Simulation summary

DFT (r2SCAN) predicts that Sc3Te2Se (P-3m1, trigonal) (-3% uniaxial strain parallel to [0001]) has a V/N of 24 Å3/atom.
DFT-PBEsol gives La6As2Se3S (C2, monoclinic) a V/N of 27 Å3/atom.